According to r²SCAN, In₂CrTeO₈ [Cmmm] has an effective mass of electrons along the crystallographic b axis of 12 m0 and an effective electron mass in the a direction of 13 m0.

According to DD-RSH-CAM, a Ho-for-Li substitution (Ho_{Li}) in Li₂(OH)I [Pnma] (remark: 4f levels left out) has a (2+/+) level relative to the valence band maximum of 4.66 eV, a (2+/+) level's depth below the conduction band minimum of 2.67 eV, a (+/0) level relative to the valence band maximum of 5.80 eV, a (+/0) level's depth below the conduction band minimum of 1.53 eV and a (0/−) level relative to the valence band maximum of 6.35 eV.

According to r²SCAN + spin-orbit coupling, Mn₂NiPt₈ [C2/m] has a magnetocrystalline anisotropy K of 2.62 MJ/m³, a MAE of 0.89 meV per magnetic atom and a magnetic polarization J (spin only) of 0.11 T.

According to r²SCAN+rVV10, BaNpO₄ [Pbcm] has a calculated density of 7.73 g/cm³, an energy above the lowest-energy combination of other phases of -74 meV atom⁻¹ and a cohesive energy (E_coh) of 6.41 eV atom⁻¹.

According to r²SCAN shifted to the HSE06 gap + spin-orbit coupling, BiSbO3 [Pnnm] has a threshold energy for direct absorption of 1 per micrometer of 3.50 eV, a calculated onset–gap separation (E_onset − E_gap) of 0.02 eV, a threshold energy for direct absorption of 10 per micrometer of 3.70 eV, a direct-transition absorption coefficient α(589 nm) of 0.00 per μm and an ideal solar cell efficiency for a 0.5 μm thick absorber with direct absorption only of 1.2 %.

At the r²SCAN+U+rVV10 level, RbTlMn₂Br₆ [C2/c] shows a formation energy of -1.3 eV atom⁻¹.

According to HSE06, YPtAu4 [F-43m] has an incompressibility of 141 GPa.

According to r²SCAN, HfZr₃Cu₂ [P4mm] has a real part ε1 of the complex permittivity for 633 nm light of -0.27 and an imaginary permittivity ε″ at 633 nm of 21.

At the r²SCAN level, Sc2Zr5O13 [R3] shows a √⟨u²⟩ per Cartesian component for Sc at 0 K of 0.043 Å, a √⟨u²⟩ per Cartesian component for Zr at 0 K of 0.033 Å and a √⟨u²⟩ per Cartesian component for O at 0 K of 0.054 Å.

According to r²SCAN + spin-orbit coupling, hole transport in C₆H₄BrCu₂N₅ [Cc] (remark: The undoped crystal's own electrons and holes change the coefficient by 10 μV/K or more up to 10¹⁸ per cm³ at 900 K, and the second set's often at heavier doping and lower temperature too. Those values hang on the gap, and on giving electrons and holes the same relaxation time. r2SCAN usually makes a gap too narrow) has a Seebeck coefficient α for a doping density of 1e+18/cm³ at room temperature of 674 μV/K, a Seebeck coefficient α for a doping density of 1e+19/cm³ at room temperature of 476 μV/K, a Seebeck coefficient α for a doping density of 1e+20/cm³ at room temperature of 278 μV/K and a Seebeck coefficient α for a doping density of 1e+21/cm³ at room temperature of 85 μV/K.

According to r²SCAN+U, CsPb₂PuO₆ [R3] has an energy above the convex hull of 157 meV atom⁻¹ and a calculated density of 7.35 g/cm³.

At the r²SCAN level, Sc₂SbSe(100) [Pnma] (terminated by SbSe over Sc) shows an outward relaxation of surface Sb atoms relative to the slab center of -0.01 Å and an outward relaxation of surface Se atoms relative to the slab center of 0.07 Å.

At the r²SCAN level, CoPt₉Zn₂ [P4/mmm] shows an EFG tensor eigenvalue Vzz for Co of -2.88 ×10²¹ V/m², an EFG asymmetry parameter η at the Co site of 0.00, an abs(CQ) for Co of 29.3 MHz, a highest nuclear quadrupole resonance frequency of cobalt of 6.28 MHz, an EFG tensor eigenvalue Vzz for Zn of 0.10 ×10²¹ V/m² and an EFG asymmetry parameter η at the Zn site of 0.00.

At the r²SCAN level, Sr₂AlO₃Cl [P4/nmm] shows an electron DOS effective mass of 0.65 m0, an effective conduction band density of states (300 K) of 1.3e+19 cm^-3, an E_CB2 − E_CB1 of 0.18 eV, an effective hole mass of 1.4 m0, a hole DOS mass mdh of 3.0 m0 and an effective DOS Nv (T = 300 K) of 1.3e+20 cm^-3.

At the HSE06 level, ThP₂O₆F₂ [P3̄m1] shows a calculated energy band gap of 6.9 eV.

At the r²SCAN level, PdAgAl₂ [P4/mmm] shows a formation energy of -0.4 eV atom⁻¹.

According to MACE-MPA-0 (machine-learned potential), Al4Ti3O12 [R-3] has a formation energy of -3.1 eV atom⁻¹.

At the r²SCAN+rVV10 level, KCeSe₂ [R3̄m] shows an average partial charge on potassium by Bader partitioning of 0.80 e, an average partial charge on cerium by Bader partitioning of 1.82 e and an average partial charge on selenium by Bader partitioning of -1.31 e.

At the r²SCAN level, RuPt2Al4 [R-3m] shows an absorptive part of the interband relative permittivity at 3 eV of 9.9 and an absorptive part of the interband relative permittivity at 5 eV of 7.7.

At the r²SCAN+rVV10 level, ZnIn₃AsTe₄ [P1] shows an incompressibility of 35 GPa.

At the r²SCAN+D3(BJ) level, K2RuOsO2Cl8 [P-1] shows an average distance from Ru to its 2 nearest neighbors of 1.919 Å.

At the r²SCAN level, PdRhIrS₄ [Imma] shows a number of 3p electrons per sulfur atom in filled states of 4.4 and a barycentre of the filled part of the S 3p band referenced to the Fermi energy of -4.46 eV.

At the r²SCAN level, Ge₇Nb₃N₁₂ [P6₃/mcm] shows a calculated density of 5.78 g/cm³, an energy above the lowest-energy combination of other phases of 176 meV atom⁻¹, a cohesive energy (E_coh) of 5.04 eV atom⁻¹ and a Fermi-level density of states of 0.15 per eV per atom.

According to r²SCAN, SrMg₆Ni₆ [Immm] has a formation energy of -0.1 eV atom⁻¹.